First-principles data

[r2SCAN+rVV10] monoclinic MgZn2Te3 (space group Cc), temp. 300 K: median MFP of heat-carrying phonons = 360 nm, median phonon group velocity (heat-carrying modes) = 2.0 km/s, median τph (heat carriers) = 190 ps
[r2SCAN] CaB2C6 (space group Fmm2), at 600 K: median MFP of heat-carrying phonons = 14 nm, median phonon group velocity (heat-carrying modes) = 9.8 km/s, median τph (heat carriers) = 1.3 ps
[r2SCAN] tetragonal La2Ag2O2TeSe (space group P4mm), temp. 300 K: median MFP of heat-carrying phonons = 3.1 nm, median phonon group velocity (heat-carrying modes) = 2.1 km/s, median τph (heat carriers) = 1.2 ps
[r2SCAN] monoclinic Sr2Mg2P3 (space group C2/m), temp. 600 K: median MFP of heat-carrying phonons = 20 nm, median phonon group velocity (heat-carrying modes) = 3.1 km/s, median τph (heat carriers) = 5.1 ps
[r2SCAN+U] rhombohedral Ba4CaMn2MoO12 (space group R3m), temp. 300 K: median MFP of heat-carrying phonons = 5.1 nm, median phonon group velocity (heat-carrying modes) = 2.2 km/s, median τph (heat carriers) = 2.4 ps
[r2SCAN+U] triclinic nickel metavanadate, temp. 600 K: median MFP of heat-carrying phonons = 13 nm, median phonon group velocity (heat-carrying modes) = 3.6 km/s, median τph (heat carriers) = 3.1 ps
[r2SCAN] B2 VRu (space group Pm-3m), at 600 K: median MFP of heat-carrying phonons = 4.7 nm, median phonon group velocity (heat-carrying modes) = 2.4 km/s, median τph (heat carriers) = 2.1 ps
[r2SCAN+U] tetragonal Mg6ZnVO8 (space group P4/mmm), temp. 300 K: median MFP of heat-carrying phonons = 140 nm, median phonon group velocity (heat-carrying modes) = 5.1 km/s, median τph (heat carriers) = 31 ps